compound & functional & remark & work of separation (WoS) [J/m^2] & min(W$_{sep}$, 2γ_metal) [J/m^2] & Young–Dupré contact angle [deg] \\
\hline
W(110)/WO$_3$(010) stack & r²SCAN+rVV10 & this method failed its lab check & 1.91 & 1.91 & 121 \\